| crystal | space group | method | result |
|---|---|---|---|
| ZrCuSiAs-type LaMnAsO | - | DFT (r2SCAN) | volume of the unit cell (Z = 2) 153.9 Å³ |
| YGaAlN$_{3}$ | Cc, no. 9 | DFT (PBE) | volume of the unit cell (24 atoms) 314.3 Å³; volume per atom 13.10 Å³ |
| Li$_{2}$YScTe$_{4}$ | P$\bar{1}$, no. 2 | DFT (PBEsol) | volume of the unit cell 416.0 Å³; number of atoms in the cell 16; volume per atom 26.00 Å³ |
| Ra$_{3}$Fe$_{4}$O$_{9}$ | Im$\bar{3}$, no. 204 | r2SCAN+U | volume of the unit cell 2403 Å³; number of atoms in the cell 128; volume per atom 18.77 Å³ |